Calculated properties

At the r²SCAN level, YRuRhAs2 (I-4m2) shows a cell volume of 173.8 Å³, a number of atoms in the cell of 10 and a volume per atom of 17.38 Å³. At the GGA-PBEsol level, VTa2 (P-3m1) shows a cell volume (3 atoms) of 48.70 Å³. According to r²SCAN, Ga5ZnCo6 (#164) has a cell volume of 140.2 Å³ and a number of atoms in the cell of 12. According to CHGNet 0.3.0 (machine-learned potential), WAs2 (C2/m) has a cell volume of 209.6 Å³, a number of formula units Z of 4 and a volume per atom of 17.46 Å³. At the MACE-MPA-0 (machine-learned potential) level, BiCu2NdO2Se2 (#99) shows a cell volume of 142.9 Å³ and a number of formula units Z of 1. According to rSCAN, cubic LaH2 has a cell volume of 181.0 Å³ and a number of formula units Z of 4. According to r2SCANh, Zn16PbSn7Si8P32 (P-4) has a cell volume (Z = 1) of 1326 Å³. At the GGA-PBEsol level, AlNiPdHf (#216) shows a cell volume of 238.1 Å³ and a number of formula units Z of 4.